First-principles data

| Formula | Space group | Case | Method | E_vac − E_CBM [eV] |
|---|---|---|---|---|
| monoclinic Ca2PtRhO6 | C2/m | (101)-oriented surface, terminated by 2 O over O, from the bulk band edges | r²SCAN | 5.4 |
| tetragonal Li2AcBS4 | I-42m | (100)-oriented surface, film 6.3 angstroms in thickness | GGA-PBEsol | 4.0 |
| Ba6Hf5S16 | I4/mmm | (001) surface, ending in S over Ba, from the bulk band edges | r2SCAN+rVV10 | 3.4 |
| KNaCuSi4O10 | P-1 | (01-1) surface, ending in half a plane of O over Si, O, half a plane of O and O, from the bulk band edges | HSE06 | 2.7 |
| orthorhombic Bi4S3Se3 | Pmc2_1 | (010)-oriented surface, film 11.5 angstroms in thickness | BEEF-vdW | 4.3 |
| ScRhZn4 | F-43m | (100) surface, ending in half a plane of Rh over 2 Zn, from the bulk band edges | r²SCAN | 3.8 |
| monoclinic Ga2VMoO6 | C2/c | (110)-oriented surface, terminated by O over V, from the bulk band edges | HSE06 | 3.5 |
| rhombohedral CsIBr2 | R-3m | (11-20)-oriented surface, film 16.1 angstroms in thickness | HSE06 | 3.7 |
| orthorhombic AgAlSeS | I2_12_12_1 | (110)-oriented surface, terminated by S over AgAl, from the bulk band edges | r²SCAN | 4.1 |
| YSc2In3Se6 | C2/m | (10-1) surface, ending in 2 Se over Se, from the bulk band edges | r2SCAN+rVV10 | 3.1 |
| PtS | P42/mmc | (001) surface, ending in half a plane of Pt over S, from the bulk band edges | r²SCAN | 5.2 |
| Na2Al2Si3O10·2H2O | Fdd2 | (100) surface, ending in half a plane of O over SiOH, half a plane of O and O, from the bulk band edges | HSE06 | 1.8 |
| Sr2CaMoO6 | Pmmn | (100) surface, ending in half a plane of O over O, Sr2CaMoO2, O and 2 O, from the bulk band edges | HSE06 | 3.3 |
| monoclinic Cu2ZnSiTeSe3 | Cm | (110)-oriented surface, terminated by half a plane of Zn over Te, from the bulk band edges | r²SCAN | 3.8 |
| monoclinic SnSe5 | C2/m | (001)-oriented surface, terminated by Se over Sn, from the bulk band edges | r2SCAN+rVV10 | 5.8 |
| tetragonal MgAl2SiN4 | I-42m | (110)-oriented surface, terminated by MgSiN2 over N, from the bulk band edges | HSE06 | 1.8 |
| CaBi2F8 | - | (100) film, about 8 Å thick (on the ordered crystal's own axes), with Cl for the outermost F | HSE06 | 4.4 |